Computed values

| Compound | Space group | Case | Functional | Result | experiment |
|---|---|---|---|---|---|
| CeRuSi3 | I4mm | - | r2SCAN | incompressibility K 114 GPa | - |
| VP | I41md | - | r2SCAN | mass density 5.159 g cm⁻³; average nearest-neighbour interatomic distance 2.376 angstrom; unit-cell edge length a 3.156 angstrom; cell length c 10.59 angstrom; mean distance d_avg of the 6 nearest atoms from the P site 2.389 angstrom | VP (P63/mmc): density = 5 g/cm³ (X-ray) |
| Mg5O6Zn | No. 164 | at a pressure of 20 GPa | PBEsol | lowest Γ-point phonon frequency excluding acoustic modes (imaginary reported as negative) 123.2 cm^-1; average lattice thermal conductivity at 300 K 30.42 W m⁻¹ K⁻¹; κL (⊥ c, 300 K) 36.22 W m⁻¹ K⁻¹; phonon thermal conductivity along the c-axis at 300 K 18.83 W m⁻¹ K⁻¹; average κL at 300 K (isotopically pure) 33.62 W m⁻¹ K⁻¹ | - |
| GeHoTi | No. 129 | - | r2SCAN | second-order elastic constant C11 151 GPa; second-order elastic constant C12 85.5 GPa; second-order elastic constant C13 48.3 GPa; second-order elastic constant C33 186 GPa; second-order elastic constant C44 61.0 GPa; second-order elastic constant C66 99.3 GPa | - |